{"compound": "LaPtAl2", "space_group": "Cmcm", "method": "r2SCAN meta-GGA", "heat of formation [eV per atom]": -1.02}
{"compound": "Ba3LaInO6", "space_group": "R-3c", "method": "r2SCAN shifted to the HSE06 gap", "n⊥c (λ = 589 nm)": 2.00, "refractive index along the c axis at 589 nm": 2.05}
{"compound": "CsPd2Te3", "space_group": "P-3m1", "method": "r2SCAN+rVV10", "energy above the convex hull [meV/atom]": 23, "cohesion energy [eV per atom]": 3.49, "volumetric mass density [g/cc]": 6.13, "formation energy with SOC [eV per atom]": -0.620}
{"compound": "AuNb2Se4", "space_group": "P3m1", "method": "r2SCAN+rVV10", "resistivity–mean free path product along the worst axis [×10⁻¹⁶ Ω m²]": 53.7}
{"compound": "PtTe5", "space_group": "P2/m", "method": "r2SCAN+rVV10", "bulk modulus B [GPa]": 42}
{"compound": "tetragonal MoO2(001)/tetragonal Ca4Sb2O(001)", "method": "r2SCAN+rVV10", "remark": "this method failed a lab check: work of separation", "interfacial work of separation [J m-2]": 1.69}
{"compound": "HfTaO4", "space_group": "P4/nmm", "system": "at 10 GPa", "method": "DFT (PBEsol)", "remark": "doubtful: the average over energy may be far from the value at the Fermi level itself, and can even change the other way", "D(E) averaged from about 0.4 eV below to about 0.4 eV above EF [states/eV per atom]": 0.633}
{"compound": "Sn3S", "space_group": "Pmm2", "system": "+1% biaxial strain in the (001) plane", "method": "r2SCAN meta-GGA", "remark": "doubtful: the k-mesh, or the interpolation on it, may be too coarse", "D(E) averaged from about 0.2 eV below to about 0.2 eV above EF [states/eV per atom]": 0.341, "mean magnitude of the group velocity on the Fermi surface [10⁵ m/s]": 8.293}
{"compound": "RbNi(SeO4)2", "space_group": "R-3", "method": "r2SCAN+U", "magnetization M [μ_B/atom]": 0.00}
{"compound": "Ba6Te2Se3S", "space_group": "C2/m", "system": "at 300 K", "method": "r2SCAN+rVV10", "wavenumber below which modes carry 50% of the heat in a polycrystal with 100 nm grains [cm^-1]": 46, "wavenumber below which modes carry 90% of the heat in a polycrystal with 100 nm grains [cm^-1]": 87}
{"compound": "RbSr2PuO5", "space_group": "Immm", "method": "r2SCAN meta-GGA", "energy above the convex hull [meV/atom]": 17, "cohesion energy [eV per atom]": 5.30, "volumetric mass density [g/cc]": 6.06, "formation energy with SOC [eV per atom]": -2.912}
{"compound": "SrFeF6", "space_group": "P-1", "method": "r2SCAN+SOC", "spin magnetisation [T]": 0.46}
{"compound": "Rb3KPd2As2", "space_group": "Pm", "method": "r2SCAN+rVV10", "Pd 4d PDOS at EF (states/eV/Pd atom)": 0.38, "As 4s PDOS at EF (states/eV/As atom)": 0.001, "As 4p PDOS at EF (states/eV/As atom)": 0.70}
{"compound": "CuNiSn4", "space_group": "R-3m", "method": "HSE06 hybrid DFT", "lowest optical phonon frequency at Γ (imaginary shown as negative) [cm^-1]": 65.67}
{"compound": "C16H14CdN4O2Se2", "space_group": "P21/c", "method": "r2SCAN+rVV10", "energy above the convex hull [meV/atom]": 259, "cohesion energy [eV per atom]": 4.89, "volumetric mass density [g/cc]": 2.08}
{"compound": "FeCo2Ni2", "space_group": "P4/n", "system": "2 + 2 superlattice", "method": "MACE-MPA-0 (machine-learned potential)", "heat of formation [eV per atom]": -0.02}
{"compound": "Y4PtAl3", "space_group": "Pmm2", "method": "r2SCAN meta-GGA", "minimum Al–Al interatomic distance [Å]": 2.69, "dNN(Pt–Al) [Å]": 2.71, "dNN(Y–Al) [Å]": 3.02, "dNN(Y–Pt) [Å]": 3.02}
{"compound": "TmHO", "space_group": "P-43m", "method": "r2SCAN meta-GGA", "heat of formation [eV per atom]": -2.52}
{"compound": "AgBiS2", "space_group": "R-3m", "system": "(01-12) surface, ending in half a plane of S over AgBi", "method": "r2SCAN meta-GGA", "surface energy per unit area [J m-2]": 0.32}
{"compound": "Ni3Pt13", "space_group": "Amm2", "method": "r2SCAN meta-GGA", "μ0M [T]": 0.34, "spin polarization at EF [%]": -41}
{"compound": "gamma-PdCl2", "system": "hole transport", "method": "r2SCAN+SOC", "remark": "The undoped crystal's own electrons and holes change the coefficient by 10 μV/K or more up to 10¹⁸ per cm³ at 600 K and up to 10¹⁹ at 900 K, and the second set's often at heavier doping and lower temperature too. Those values, of which some even have their sign reversed, hang on the gap, and on giving electrons and holes the same relaxation time. r2SCAN usually makes a gap too narrow. HSE06 gives these bands a gap of 2.08 eV", "Seebeck coefficient S at room temperature and doping concentration 1e+18 cm⁻³ [μV K⁻¹]": 563, "Seebeck coefficient S at room temperature and doping concentration 1e+19 cm⁻³ [μV K⁻¹]": 366, "Seebeck coefficient S at room temperature and doping concentration 1e+20 cm⁻³ [μV K⁻¹]": 182, "Seebeck coefficient S at room temperature and doping concentration 1e+21 cm⁻³ [μV K⁻¹]": 86}
{"compound": "LaFeNiSi2", "space_group": "I-4m2", "method": "r2SCAN meta-GGA", "remark": "without LO-TO splitting", "highest-frequency Γ mode without LO–TO splitting [cm^-1]": 376}
{"compound": "Al2Se2S", "space_group": "Imm2", "system": "at 300 K", "method": "r2SCAN+rVV10", "median group velocity vg of the heat carriers in the most thermally resistive direction [km s⁻¹]": 1.6, "κ-weighted median phonon lifetime for transport along the least conductive direction [ps]": 31}
{"compound": "monoclinic Ga2S3", "system": "H interstitial (H_i), in the growth that favours it most", "method": "r2SCAN with HSE06 band edges", "defect formation energy ΔHD,q (q = +1, EF = EV) [eV]": -0.38, "defect formation energy ΔHD,q (q = -1, EF = EV) [eV]": 3.69}
{"compound": "La5Ge6(001)", "space_group": "Cmmm", "system": "half a layer of La2Ge4 termination above La3Ge2", "method": "r2SCAN meta-GGA", "surface energy per unit area [J m-2]": 1.24}
{"compound": "C20H28Cu3N4O16", "space_group": "P-1", "method": "r2SCAN+rVV10", "dNN(N–Cu) [Å]": 1.98}
{"compound": "tetragonal Nb5Te4(100)/cubic ZnTe(110)", "method": "r2SCAN+rVV10", "remark": "this method failed a lab check: work of separation", "interfacial work of separation [J m-2]": 0.146}
{"compound": "Ca4PtO6", "space_group": "R-3c", "method": "r2SCAN meta-GGA", "B/G": 2.14, "longitudinal wave speed cL [km s⁻¹]": 6.04, "shear sound velocity [km s⁻¹]": 3.24, "vm [km s⁻¹]": 3.62, "Debye temperature TD [K]": 461, "minimum lattice thermal conductivity [W/(m·K)]": 1.3}
{"compound": "Mg2InSbN4", "space_group": "Pmn21", "system": "C replacing N (C_N), site 2a at 0 0.35 0.1", "method": "r2SCAN with HSE06 band edges", "spectral width of the emission at room temperature (h⁺ capture, initial q = -1) [eV]": 0.42}
{"compound": "K2VF5·H2O", "space_group": "C2/c", "method": "r2SCAN+U", "μ0M [T]": 0.16}
{"compound": "Li2AgPO4", "space_group": "Pmn21", "method": "a calculation of effective masses (r2SCAN on HSE06's structure, without spin-orbit coupling)", "magnitude of the exchange splitting of the conduction band edge [eV]": 0.00, "vertical energy gap from the conduction band edge to the next band up [eV]": 2.17, "smallest separation ΔE_min to the next band for near-edge hole states [eV]": 0.00, "hole effective mass in the lightest direction [m_e]": 1.19, "mh* along the heaviest direction [m_e]": 9.34, "depth of the highest opposite-spin valence state below the valence band maximum [eV]": 0.00}
{"compound": "BiCdBr", "space_group": "Cm", "method": "r2SCAN shifted to the HSE06 gap+SOC", "index of refraction for b-polarized light (589 nm)": 2.94, "principal refractive index at 589 nm (52° from a)": 2.99, "n (λ = 589 nm, E at 24° to c)": 3.46}